First-principles data

With r2SCAN meta-GGA, we obtain for tetragonal Sc2TiSnN (P4/mmm, #123) a Sc 3d PDOS at E_F (states/eV/Sc atom) of 0.50, a Ti 3d PDOS at E_F (states/eV/Ti atom) of 0.85, a Sn 5s PDOS at E_F (states/eV/Sn atom) of 0.009, a Sn 5p PDOS at E_F (states/eV/Sn atom) of 0.098 and a N 2p PDOS at E_F (states/eV/N atom) of 0.061.
With r2SCAN meta-GGA, we obtain for tetragonal YSc5In4 (P4/mmm, #123) an Y 4d PDOS at E_F (states/eV/Y atom) of 0.68, a Sc 3d PDOS at E_F (states/eV/Sc atom) of 0.77, an In 5s PDOS at E_F (states/eV/In atom) of 0.022 and an In 5p PDOS at E_F (states/eV/In atom) of 0.18.
With r2SCAN meta-GGA, we obtain for cubic Hf2CrIr (Fm-3m, #225) a Hf 5d PDOS at E_F (states/eV/Hf atom) of 0.42, a Cr 3d PDOS at E_F (states/eV/Cr atom) of 1.90 and an Ir 5d PDOS at E_F (states/eV/Ir atom) of 0.21.
Calculations on tetragonal Mg5RhCu4 (P4/mmm, #123) with r2SCAN meta-GGA yield a Rh 4d PDOS at E_F (states/eV/Rh atom) of 0.36 and a Cu 3d PDOS at E_F (states/eV/Cu atom) of 0.055.
With r2SCAN meta-GGA, we obtain for tetragonal Mg3In4Al (I4/mmm, #139) an In 5s PDOS at E_F (states/eV/In atom) of 0.11, an In 5p PDOS at E_F (states/eV/In atom) of 0.38 and an Al 3p PDOS at E_F (states/eV/Al atom) of 0.24.
With r2SCAN meta-GGA, we obtain for rhombohedral La6Al7 (R-3m, #166) a La 5d PDOS at E_F (states/eV/La atom) of 0.75, a La 4f PDOS at E_F (states/eV/La atom) of 0.095 and an Al 3p PDOS at E_F (states/eV/Al atom) of 0.22.
With r2SCAN meta-GGA, we obtain for Sc2Co2Si2C (C2/m) a Sc 3d PDOS at E_F (states/eV/Sc atom) of 0.67, a Co 3d PDOS at E_F (states/eV/Co atom) of 0.84, a Si 3p PDOS at E_F (states/eV/Si atom) of 0.23 and a C 2p PDOS at E_F (states/eV/C atom) of 0.20.
Calculations on hexagonal HfTiSn (P-62m, #189) with r2SCAN meta-GGA yield a Hf 5d PDOS at E_F (states/eV/Hf atom) of 0.54, a Ti 3d PDOS at E_F (states/eV/Ti atom) of 0.88, a Sn 5s PDOS at E_F (states/eV/Sn atom) of 0.007 and a Sn 5p PDOS at E_F (states/eV/Sn atom) of 0.066.
Calculations on Fe2Pt5Ge (Pbam) with r2SCAN meta-GGA yield a Fe 3d PDOS at E_F (states/eV/Fe atom) of 1.03, a Pt 5d PDOS at E_F (states/eV/Pt atom) of 0.32, a Ge 4s PDOS at E_F (states/eV/Ge atom) of 0.077 and a Ge 4p PDOS at E_F (states/eV/Ge atom) of 0.17.
Calculations on trigonal Sc2Ag3Zn4 (P-3m1, #164) with r2SCAN meta-GGA yield a Sc 3d PDOS at E_F (states/eV/Sc atom) of 0.86, an Ag 4d PDOS at E_F (states/eV/Ag atom) of 0.053 and a Zn 3d PDOS at E_F (states/eV/Zn atom) of 0.007.
With r2SCAN meta-GGA, we obtain for tetragonal BaSr3In4 (P4/mmm, #123) a Ba 5d PDOS at E_F (states/eV/Ba atom) of 0.38, a Sr 4d PDOS at E_F (states/eV/Sr atom) of 0.33, an In 5s PDOS at E_F (states/eV/In atom) of 0.048 and an In 5p PDOS at E_F (states/eV/In atom) of 0.48.
With r²SCAN+U, we obtain for monoclinic Mg2Ti7O15 (P21/m, #11) a Ti 3d PDOS at E_F (states/eV/Ti atom) of 0.22 and an O 2p PDOS at E_F (states/eV/O atom) of 0.009.
Calculations on monoclinic Na5CeO5 (C2/m, #12) with r2SCAN meta-GGA yield a Ce 5d PDOS at E_F (states/eV/Ce atom) of 0.008, a Ce 4f PDOS at E_F (states/eV/Ce atom) of 0.63 and an O 2p PDOS at E_F (states/eV/O atom) of 0.90.
Calculations on Ni3RhPd (P-1) with r2SCAN meta-GGA yield a Ni 3d PDOS at E_F (states/eV/Ni atom) of 1.18, a Rh 4d PDOS at E_F (states/eV/Rh atom) of 0.78 and a Pd 4d PDOS at E_F (states/eV/Pd atom) of 0.55.
With r2SCAN meta-GGA, we obtain for PrPt4In (F-43m) a Pr 5d PDOS at E_F (states/eV/Pr atom) of 0.33, a Pt 5d PDOS at E_F (states/eV/Pt atom) of 0.42, an In 5s PDOS at E_F (states/eV/In atom) of 0.043 and an In 5p PDOS at E_F (states/eV/In atom) of 0.58.
With r2SCAN meta-GGA, we obtain for Ti5S4 (I4/m) a Ti 3d PDOS at E_F (states/eV/Ti atom) of 1.29 and a S 3p PDOS at E_F (states/eV/S atom) of 0.12.